With r2SCAN, we obtain for gadolinium oxyfluoride (GdOF) (space group P4/nmm) a hull distance of 9 meV per atom, an atomisation energy per atom of 6.68 eV atom⁻¹ and a density ρ of 7.58 g cm⁻³. When GdOF (phase not stated) is measured, the density is 7.67 g/cm³.
With r2SCAN, we obtain for Na2Mg2BiP (space group P4mm) a hull distance of 46 meV per atom, an atomisation energy per atom of 2.48 eV atom⁻¹, a density ρ of 3.71 g cm⁻³ and a heat of formation with spin-orbit effects included of -0.594 eV atom⁻¹.
Calculations on NaNpI₆ (space group R3̄) with r²SCAN+U yield a hull distance of 143 meV per atom and a density ρ of 4.88 g cm⁻³.
Calculations on KLiZnO2 (space group C2/m) with r2SCAN yield a hull distance of 0.0 meV per atom, an atomisation energy per atom of 3.63 eV atom⁻¹ and a density ρ of 3.75 g cm⁻³.
With r²SCAN+rVV10, we obtain for LiBaAuSe₂ (space group Cmme) a hull distance of 37 meV per atom, an atomisation energy per atom of 3.98 eV atom⁻¹, a density ρ of 6.69 g cm⁻³ and a heat of formation with spin-orbit effects included of -1.357 eV atom⁻¹.
With r2SCAN, we obtain for Na₂SrCdF₆ (space group P2₁/c) a hull distance of 79 meV per atom, an atomisation energy per atom of 4.15 eV atom⁻¹ and a density ρ of 3.97 g cm⁻³.
With r²SCAN+rVV10, we obtain for Tl₃USe₄ (space group P2/c) a hull distance of 10 meV per atom, an atomisation energy per atom of 3.85 eV atom⁻¹, a density ρ of 7.88 g cm⁻³ and a heat of formation with spin-orbit effects included of -0.824 eV atom⁻¹.
With r2SCAN, we obtain for CsBrF₂ (space group R3̄m) a hull distance of 10 meV per atom, an atomisation energy per atom of 2.83 eV atom⁻¹ and a density ρ of 3.36 g cm⁻³.
Calculations on dysprosium oxysulfate (Dy₂O₂(SO₄)) (space group C2/c) with r2SCAN (remark: 4f levels left out) yield a hull distance of 0.0 meV per atom and a density ρ of 7.16 g cm⁻³.
Calculations on holmium tantalate (HoTaO₄) (space group C2/c) with r2SCAN (remark: 4f levels left out) yield a hull distance of 0.0 meV per atom, a density ρ of 9.39 g cm⁻³ and a heat of formation with spin-orbit effects included of -3.573 eV atom⁻¹.
Calculations on K₂TiI₄Cl₂ (space group C2/m) with r²SCAN+rVV10 yield a hull distance of 4 meV per atom, an atomisation energy per atom of 3.22 eV atom⁻¹, a density ρ of 3.82 g cm⁻³ and a heat of formation with spin-orbit effects included of -1.518 eV atom⁻¹.
Calculations on Na₅GdMo₄O₁₆ (space group I4₁/a) with r2SCAN yield a hull distance of 0.0 meV per atom, an atomisation energy per atom of 5.39 eV atom⁻¹ and a density ρ of 4.08 g cm⁻³.